DFT results

## Ga2Si2O7 (space group P2_1/c), 300 K
r2SCAN results
κ_lat (a axis): 11 W/m-K
κ_L,b: 10 W/m-K
κ_lat (c axis): 9.0 W/m-K

## LiRhS4 (space group P2_1/c), 600 K
r2SCAN results
lattice contribution to the thermal conductivity: 6.9 W/m-K
κ_lat without phonon-isotope scattering: 6.9 W/m-K
lattice contribution to the thermal conductivity with 100 nm grains: 5.1 W/m-K
lattice contribution to the thermal diffusivity: 2.8 mm²/s
isochoric heat capacity Cv: 2.47 MJ/(m³ K)
anharmonic phonon linewidth as a percentage of phonon frequency (weighted by heat capacity): 4.8